Compound	Space group	Functional	Result
Y11Si10	I4/mmm	DFT (r2SCAN)	nearest neighbours (Si–Si) 2.41 Å; nearest neighbours (Y–Si) 2.82 Å
KGaH2	Cmcm	DFT (r2SCAN)	nearest neighbours (Ga–H) 1.64 Å; nearest neighbours (K–H) 2.69 Å
H2SeBr6	C2/c	r2SCAN+rVV10	nearest neighbours (H–Br) 1.44 Å; nearest neighbours (Se–Br) 2.38 Å
Hf2Ga2Al3	C2/m	DFT (r2SCAN)	nearest neighbours (Ga–Ga) 2.42 Å; nearest neighbours (Ga–Al) 2.56 Å; nearest neighbours (Hf–Ga) 2.74 Å